Simulation summary

Zn4CdO5 in I4/mmm, #139 by DFT (PBEsol) -> unit cell volume 210.9 Å³, number of formula units Z 2
Zn5Hf in F-43m, #216 by r2SCAN meta-GGA -> unit cell volume 371.0 Å³, number of atoms in the cell 24
D022 InPd3 by HSE12s -> unit cell volume 127.9 Å³, number of formula units Z 2, volume per atom 15.98 Å³
In4TiZr3Si6Te2 in Pm, #6 by r2SCAN+rVV10 -> unit cell volume 1012 Å³, number of atoms in the cell 48, volume per atom 21.08 Å³
La6Te4SO in C2/m, #12 by PET-MAD-S 1.6 (machine-learned potential) -> unit cell volume (24 atoms) 705.5 Å³
Y8GeSi7O28 in Cm, #8 by r2SCAN0 -> unit cell volume 1143 Å³, number of formula units Z 2
MnCrSi4 in P6_222, #180 by r2SCAN meta-GGA -> unit cell volume 416.2 Å³, number of atoms in the cell 36
Ge2BiSb3Te8 in C222, #21 by DFT (PBEsol) -> unit cell volume (28 atoms) 874.8 Å³
SnCaF6 in R-3, #148 by r2SCAN+rVV10 -> unit cell volume (hexagonal axes) 359.5 Å³, number of formula units Z 3
VTiC2 in R-3m, #166 by r2SCAN meta-GGA -> unit cell volume (hexagonal axes, 12 atoms) 113.9 Å³
PdPt2 in Fmmm, #69 by EAM (force field) -> unit cell volume (Z = 4) 178.4 Å³
Cu5Rh in Cmmm, #65 by HSE06 hybrid DFT -> unit cell volume 147.4 Å³, number of formula units Z 2
In5RhHf in P4/mmm, #123 by DFT (PBEsol) -> unit cell volume 147.9 Å³, number of formula units Z 1
antifluorite K2Se in Fm-3m by DFT (PBEsol) -> unit cell volume 440.8 Å³, number of atoms in the cell 12
Au3Ba4Br in Cmmm, #65 by r2SCAN meta-GGA -> unit cell volume 605.1 Å³, number of formula units Z 2
Ga3Ta2 in P4/m, #83 by DFT (PBEsol) -> unit cell volume (Z = 2) 158.5 Å³, volume per atom 15.85 Å³
CdNa2Cl4 in Pbam, #55 by r2SCAN meta-GGA -> unit cell volume (14 atoms) 329.7 Å³
Mn4RhAu3 in I4/mmm by SevenNet-0 (machine-learned potential) (remark: not the ground state) -> unit cell volume (16 atoms) 257.9 Å³
NaBa2IO6 in Fm-3m by r2SCAN+rVV10 -> unit cell volume (40 atoms) 572.0 Å³
cubic TiEuO3 by BEEF-vdW -> unit cell volume (5 atoms) 61.30 Å³, volume per atom 12.26 Å³
InCuAuZr in F-43m, #216 by r2SCAN meta-GGA -> unit cell volume 288.2 Å³, number of atoms in the cell 16
Be3Cu2Fe in P4/mmm, #123 by r2SCAN meta-GGA -> unit cell volume 57.24 Å³, number of formula units Z 1
SnSi3 in P-4m2 by DFT (PBE) -> unit cell volume 95.57 Å³, number of atoms in the cell 4
Ag3BiS3 in R-3 by r2SCAN meta-GGA -> unit cell volume (hexagonal axes) 950.9 Å³, number of formula units Z 6